Calculated properties

## SnCuLa2S5 (Cmc21, #36)
DFT-r2SCAN results
energy above hull (E_hull): 80 meV/atom
crystal binding energy relative to isolated atoms: 4.86 eV per atom
density of states at the Fermi level: 0.29 per eV per atom
band-structure Sommerfeld coefficient γ_band: 6.12 mJ/(mol K²)
density: 5.21 g/cm3
heat of formation with spin-orbit effects included: -1.547 eV per atom

## As2Te3O11 (P-1, #2)
r²SCAN+rVV10 results
vibrational contribution to the entropy at 50 K: 32 J/(mol K)
vibrational contribution to the entropy at 100 K: 96 J/(mol K)
vibrational contribution to the entropy at 200 K: 224 J/(mol K)
vibrational contribution to the entropy at 298 K: 331 J/(mol K)
vibrational contribution to the entropy at 600 K: 565 J/(mol K)
vibrational contribution to the entropy at 1000 K: 757 J/(mol K)